Calculated properties

Compound & Symmetry & Method & Remark & Result \\
\hline
KZnPS4 & No. 11 & r²SCAN+rVV10 & - & ΔE_hull 68 meV/atom; cohesive energy of the solid 3.42 eV/atom; density ρ 2.60 g/cc \\
MoHC2O3Cl6 & No. 2 & r²SCAN+U+rVV10 & - & average QTAIM atomic volume of Mo 11.4 Å³; average QTAIM atomic volume of H 2.1 Å³; average QTAIM atomic volume of C 5.2 Å³; average QTAIM atomic volume of O 16.4 Å³; average QTAIM atomic volume of Cl 29.7 Å³ \\
Ba6P2NBr3 & No. 12 & r²SCAN+rVV10 & - & electron occupation of the 4p subshell per bromine atom 5.7; occupied Br 4p band center relative to the valence band maximum -4.07 eV \\
B2S2O9 & No. 5 & r²SCAN+rVV10 and r²SCAN & signs depend on the cell's orientation & piezoelectric strain constant d14 2.5 pC/N; piezoelectric strain constant d16 -1.1 pC/N; piezoelectric strain constant d21 -0.2 pC/N; piezoelectric strain constant d22 -1.3 pC/N; piezoelectric strain constant d23 -1.6 pC/N; piezoelectric strain constant d25 -0.9 pC/N \\
Ba5CaAu4 & C2/m & r²SCAN & - & shear modulus G 8.8 GPa; Young's modulus of elasticity 22.9 GPa; Poisson's coefficient ν 0.31; density ρ 6.03 g/cc; bulk modulus under hydrostatic loading 19.4 GPa; A^U 0.58 \\
InSbS4 & No. 10 & HSE06 + SOC & - & undoped electrical conductivity over relaxation time at 600 K 0.00014 ×10¹⁸ per Ω m s; undoped electrical conductivity over relaxation time at 900 K 0.0095 ×10¹⁸ per Ω m s \\
Mg4GeSe5 & No. 87 & r²SCAN & - & wavenumber of the lowest-lying optical phonon at the Brillouin zone centre (negative if imaginary) -51.62 cm^-1 \\
Sr2P6O17 & No. 4 & r²SCAN & - & ΔH_f -2.57 eV/atom \\
KCu2TcCl8 & P-1 & r²SCAN+U+rVV10 & - & magnetic moment per atom 0.00 μB/atom \\
TlInNpBr6 & No. 102 & r²SCAN+U & - & ΔE_hull 134 meV/atom; density ρ 4.61 g/cc \\
AlAu3O6 & No. 2 & r²SCAN & - & aggregate shear-wave velocity V_S 2.246 km s⁻¹; elastic Debye temperature θ_D 326.2 K \\
La2ZnSnO6 & No. 148 & r²SCAN & - & density ρ 7.10 g/cc \\